Computed values

Crystal & Space group & Case & Method & Result \\
\hline
BrGeI & - & ultrathin sheet, 2L, θ = 180°, I atop Br & HSE06 & theoretical lowest direct band-gap energy E$_{dir}$ 3.082 eV \\
KAgBr2 & P4/mmm & - & PBEsol & Voigt–Reuss–Hill shear modulus 9.98 GPa; polycrystalline Young's modulus (Hill) 26.76 GPa; frequency of the highest optical mode at Γ in the computed cell 199.3 cm-1; Poisson's ratio (Voigt–Reuss–Hill average) 0.341; longitudinal sound velocity v$_l$ (polycrystalline) 3.014 km/s; polycrystalline transverse sound velocity 1.480 km/s \\